First-principles data

| Crystal | Space group | Theory | Lead of parallel spins over the best other order [meV per magnetic atom] |
|---|---|---|---|
| NiMnBr₄ | #18 | r²SCAN+U+rVV10 | -47 |